Calculated properties

We ran r²SCAN on CoFe₃ (P4/nmm) and found that its width of hyperbolic range is 0.00 eV and its mean interband ε2 from 800 to 2500 nm is 27.
When YNi2Sn2 (P4/nmm) is calculated with r²SCAN, the width of hyperbolic range is 0.00 eV and the mean interband ε2 from 800 to 2500 nm is 24.
We ran r²SCAN on In₃Au₂AgY₃ (P6̄2m) and found that its width of hyperbolic range is 0.20 eV and its mean interband ε2 from 800 to 2500 nm is 32.
When Ta14WMo (P4/mmm) is calculated with r²SCAN, the width of hyperbolic range is 0.00 eV and the mean interband ε2 from 800 to 2500 nm is 12.
When Bi₂PtHf₆ (P6̄2m) is calculated with r²SCAN, the width of hyperbolic range is 0.00 eV and the mean interband ε2 from 800 to 2500 nm is 29.
We ran r²SCAN on ScPd2Al4 (Pnma) and found that its width of hyperbolic range is 0.00 eV and its mean interband ε2 from 800 to 2500 nm is 37.
We ran r²SCAN on SrCaIr2N2 (P-4m2) and found that its width of hyperbolic range is 0.57 eV and its mean interband ε2 from 800 to 2500 nm is 17.
We ran r²SCAN on Ti₃CPN (P3̄m1) and found that its width of hyperbolic range is 0.00 eV and its mean interband ε2 from 800 to 2500 nm is 54.